| crystal | space group | functional | result |
|---|---|---|---|
| Tl₃VSe₂S₂ | Fmm2, no. 42 | r2SCAN+rVV10 | unit cell volume (32 atoms) 885.4 Å³; volume per atom 27.67 Å³ |
| Sn3Ge2Si3 | P3m1 | AM05 | unit cell volume 207.9 Å³; number of formula units Z 1; volume per atom 25.98 Å³ |
| Zr3TiP2S4 | Pm | rev-vdW-DF2 | unit cell volume 198.5 Å³; number of atoms in the cell 10 |
| SrCuO6I | P-31m | MACE-MPA-0 (machine-learned potential) | unit cell volume (18 atoms) 276.4 Å³ |
| cobalt aluminum germanide (CoAlGe) | P4/nmm, no. 129 | SOGGA11 | unit cell volume 88.64 Å³; number of atoms in the cell 6; volume per atom 14.77 Å³ |
| Au-Ag compound AuAg | P6̄m2, no. 187 | DFT (PBE) | unit cell volume 35.78 Å³; number of atoms in the cell 2 |
| cobalt nickel silicide (CoNi₃Si₈) | C2/m, no. 12 | GFN1-xTB (tight binding) | unit cell volume (Z = 2) 349.1 Å³; volume per atom 14.54 Å³ |
| barium manganese nitride (Ba₂MnN₃) | Cmce, no. 64 | DFT (r2SCAN) | unit cell volume 853.9 Å³; number of atoms in the cell 48 |
| LuYSc2O6 | R-3 | DFT (r2SCAN) | unit cell volume (hexagonal axes, 60 atoms) 768.6 Å³; volume per atom 12.81 Å³ |
| barium zinc oxide (BaZn₂O₃) | Immm, no. 71 | DFT (r2SCAN) | unit cell volume 159.4 Å³; number of atoms in the cell 12 |
| magnesium tin nitride (MgSnN₂) | Cm, no. 8 | DFT (PBEsol) | unit cell volume (Z = 4) 224.0 Å³; volume per atom 14.00 Å³ |
| barium titanium lead oxide (Ba₂TiPbO₆) | P4/mmm, no. 123 | SevenNet-0 (machine-learned potential) | unit cell volume (10 atoms) 147.6 Å³ |